DFT results

Within PET-MAD-S 1.6 (machine-learned potential), Hg₂SnGeAsP₃ [P1, triclinic] is found to have a polycrystalline shear wave velocity of 2.169 km s⁻¹ and a Debye temperature Θ$_D$ from the average sound velocity of 248.0 K. Within MACE-MPA-0 (machine-learned potential), Ba$_3$S$_8$Sn$_2$Sr [C2] is found to have a polycrystalline shear wave velocity of 1.921 km s⁻¹ and a Debye temperature Θ$_D$ from the average sound velocity of 204.1 K. Within GGA-PBEsol, MnCo5P [P4/mmm] is found to have a polycrystalline shear wave velocity of 4.134 km s⁻¹ and a Debye temperature Θ$_D$ from the average sound velocity of 624.3 K. MnV$_8$W$_3$ [P$\bar{4}$m2] was studied in SevenNet-0 (machine-learned potential), where its polycrystalline shear wave velocity equals 1.735 km s⁻¹ and its Debye temperature Θ$_D$ from the average sound velocity equals 243.8 K. Within HISS, Cs$_3$LaS$_6$Sc$_2$ [Cm] is found to have a polycrystalline shear wave velocity of 2.493 km s⁻¹ and a Debye temperature Θ$_D$ from the average sound velocity of 272.3 K. Co$_6$CuIr$_2$Ru$_6$ [Cm] was studied in PET-OMat-S (machine-learned potential) (remark: not the ground state), where its polycrystalline shear wave velocity equals 3.245 km s⁻¹ and its Debye temperature Θ$_D$ from the average sound velocity equals 459.4 K. Within r²SCAN, InAlSbAs [P3m1] is found to have a polycrystalline shear wave velocity of 2.480 km s⁻¹ and a Debye temperature Θ$_D$ from the average sound velocity of 267.9 K.